GaSb(110) with a La overlayer by r2SCAN with HSE06 band edges (remark: this method failed a lab check: a barrier's change between two contacts on one III–V crystal; this method failed a lab check: a barrier's change between two nitrides or other such compounds on Si or Ge) → electron Schottky barrier 0.06 eV, hole Schottky barrier 0.48 eV
Cu2MgSiSe4(110) (Pmn21) with a Co2Al9(101) (P21/c) overlayer by r2SCAN+rVV10 with HSE06 band edges (remark: this method failed a lab check: a barrier's change between two metals on one substrate) → electron Schottky barrier 1.00 eV, hole Schottky barrier 1.12 eV
ZrRh3 on GaSb(110) by r2SCAN with HSE06 band edges (remark: this method failed its lab check) → electron Schottky barrier 0.42 eV, hole Schottky barrier 0.12 eV
GaSb(110) with a TaRu overlayer by r2SCAN with HSE06 band edges (remark: this method failed its lab check) → electron Schottky barrier 0.41 eV, hole Schottky barrier 0.13 eV
SiGe(110) (F-43m) with a ScAl3(110) (Pm-3m) overlayer by r2SCAN+rVV10 with HSE06 band edges (remark: this method failed a lab check: a barrier's change between two metals on one substrate) → electron Schottky barrier 0.85 eV, hole Schottky barrier 0.16 eV
Sb2Se3(100) (Pnma) with an YP(100) (Fm-3m) overlayer by r2SCAN+rVV10 with HSE06 band edges (remark: this method failed a lab check: a barrier's change between two metals on one substrate) → electron Schottky barrier 0.290 eV, hole Schottky barrier 1.05 eV
P-6m2 MoC(11-20) on P42/mnm SnO2(101), fit 2 by r2SCAN+rVV10 with HSE06 band edges (remark: this method failed a lab check: a barrier's change between two metals on one substrate) → electron Schottky barrier -0.206 eV, hole Schottky barrier 3.06 eV
SrMg2Sb2(0001) (P-3m1) with a TmTl(111) (Pm-3m) overlayer by r2SCAN+rVV10 with HSE06 band edges (remark: this method failed a lab check: a barrier's change between two metals on one substrate; 4f levels left out) → electron Schottky barrier 0.61 eV, hole Schottky barrier 0.69 eV
BaZrO3(100) (Pm-3m) with a BaNb7O9(001) (P4/mmm) overlayer by r2SCAN+rVV10 with HSE06 band edges (remark: this method failed a lab check: a barrier's change between two metals on one substrate) → electron Schottky barrier 1.31 eV, hole Schottky barrier 3.36 eV
Ni(001)/AlF3(10−10) (rhombohedral trifluoride structure) by r2SCAN+rVV10 with HSE06 band edges → electron Schottky barrier 2.54 eV
Fm-3m NiSi2(110) on Pnnm CaBr2(110) by r2SCAN+rVV10 with HSE06 band edges (remark: this method failed a lab check: a barrier's change between two metals on one substrate) → electron Schottky barrier 2.31 eV, hole Schottky barrier 3.58 eV
Ca3SnO(110) (Pm-3m) with a Cr2AlC(0001) (P63/mmc) overlayer by r2SCAN+rVV10 with HSE06 band edges (remark: this method failed a lab check: a barrier's change between two metals on one substrate) → electron Schottky barrier 0.54 eV, hole Schottky barrier -0.30 eV
Ni in place of Co at the interface of CoSi2(111) on Si(111), type B, 1.95×10¹⁴ per cm² by r2SCAN (remark: an idealized interface; this method failed its lab check) → n-type SBH 0.43 eV, Schottky barrier height to p-type material, φBp 0.35 eV
ZnSnSb2(100) (I-42d) with a TiB(001) (Pnma) overlayer by r2SCAN+rVV10 with HSE06 band edges (remark: this method failed a lab check: a barrier's change between two metals on one substrate) → electron Schottky barrier 0.26 eV, hole Schottky barrier 0.10 eV
Pm-3m TaIr3(100) on P213 FeSi(100) by r2SCAN+rVV10 with HSE06 band edges (remark: this method failed a lab check: a barrier's change between two metals on one substrate) → electron Schottky barrier 0.80 eV, hole Schottky barrier 0.66 eV
ScAuSn(100) (F-43m) with a TiC(100) (Fm-3m) overlayer by r2SCAN+rVV10 with HSE06 band edges (remark: this method failed a lab check: a barrier's change between two metals on one substrate) → electron Schottky barrier 0.361 eV, hole Schottky barrier -0.205 eV
Pt3Sn(111) on SiO2(001) (α-cristobalite structure) by r2SCAN+rVV10 with HSE06 band edges → electron Schottky barrier 4.20 eV
Si(110)/TiSi(010) heterointerface with As atoms occupying Si sites, 1.59×10¹⁴ per cm² by HSE06 (remark: an idealized interface; the same calculation in r2SCAN failed its lab check) → n-type SBH 0.46 eV, Schottky barrier height to p-type material, φBp 0.69 eV
Pt(001)/GaN(0001) interface with Si on the Ga site, 1.42×10¹⁴ per cm² by HSE06 (remark: a nearly equal site gives another shift; the cell has a built-in field; a lone dopant may differ; an idealized interface; the same calculation in r2SCAN failed its lab check on Si and Ge) → n-type SBH 1.25 eV, Schottky barrier height to p-type material, φBp 1.95 eV
amorphous Dy0.7Y0.3O1.5/3C-SiC gate stack by r2SCAN with hybrid band edges (remark: a learned potential made the glass; this method failed its lab check; 4f levels left out) → conduction band step from 3C-SiC to Dy0.7Y0.3O1.5 2.645 eV, valence band step from Dy0.7Y0.3O1.5 to 3C-SiC 0.539 eV
Cu(111)/YTaO4(010) (M′-fergusonite structure) by r2SCAN+rVV10 with HSE06 band edges → electron Schottky barrier 1.20 eV
SrO(100) (Fm-3m) with a Nb2AlC(0001) (P63/mmc) overlayer by r2SCAN+rVV10 with HSE06 band edges (remark: this method failed a lab check: a barrier's change between two metals on one substrate) → electron Schottky barrier 1.37 eV, hole Schottky barrier 3.40 eV
BP(110) with a PtSi overlayer by r2SCAN with HSE06 band edges (remark: this method failed a lab check: a barrier's change between two contacts on one III–V crystal; this method failed a lab check: a barrier's change between two nitrides or other such compounds on Si or Ge) → electron Schottky barrier 1.44 eV, hole Schottky barrier 0.51 eV
InF3(01-12) (R-3c) with a HfTe5(021) (Cmcm) overlayer by r2SCAN+rVV10 with HSE06 band edges (remark: this method failed a lab check: a barrier's change between two metals on one substrate) → electron Schottky barrier 0.37 eV, hole Schottky barrier 6.07 eV
R-3m PdCoO2(0001) on Pnma GdGaO3(001) by r2SCAN+rVV10 with HSE06 band edges (remark: this method failed a lab check: a barrier's change between two metals on one substrate; 4f levels left out) → electron Schottky barrier 3.00 eV, hole Schottky barrier 2.82 eV
β-Ga2O3(100) with a Ti2Pd overlayer by r2SCAN with HSE06 band edges (remark: this method failed its lab check) → electron Schottky barrier 0.00 eV, hole Schottky barrier 4.19 eV
V on O-terminated diamond(111) by r2SCAN with HSE06 band edges (remark: this method failed its lab check) → electron Schottky barrier 2.53 eV, hole Schottky barrier 2.76 eV
Si(111) with an Ir2Si overlayer, with Ge segregated at the interface by r2SCAN with HSE06 band edges (remark: this method failed its lab check) → electron Schottky barrier 0.82 eV, hole Schottky barrier 0.29 eV
La5Si3 on Si(001) by r2SCAN with HSE06 band edges → electron Schottky barrier 0.244 eV, hole Schottky barrier 0.875 eV
MgGeP2(110) (I-42d) with a Pt(110) (Fm-3m) overlayer by r2SCAN+rVV10 with HSE06 band edges (remark: this method failed a lab check: a barrier's change between two metals on one substrate) → electron Schottky barrier 0.92 eV, hole Schottky barrier 1.17 eV
amorphous Zn0.7Ti0.3O1.11N0.12/1L MoTe2 gate stack by r2SCAN with hybrid band edges (remark: a learned potential made the glass; this method failed its lab check) → conduction band step from MoTe2 to Zn0.7Ti0.3O1.11N0.12 0.998 eV, valence band step from Zn0.7Ti0.3O1.11N0.12 to MoTe2 1.577 eV
ZnO(10-10) with a WC overlayer by r2SCAN with HSE06 band edges (remark: this method failed its lab check) → electron Schottky barrier -0.04 eV, hole Schottky barrier 2.54 eV